- Pd9ZnSb2 (space group P4/mmm): DFT (r2SCAN) real relative permittivity (n² − k²) at 633 nm -5.2, Im(ε) at 633 nm 33